Simulation summary

* L10 NiPt (P4/mmm): r2SCAN + spin-orbit coupling anisotropy field 15 T, magnetic hardness parameter κ 3.64, theoretical maximum energy product 67 kJ/m³, spin magnetization 0.58 T [expt.: NiPt (disordered, Fm-3m): saturation moment per atom = 0.25 μB (disordered, vibrating sample magnetometer)]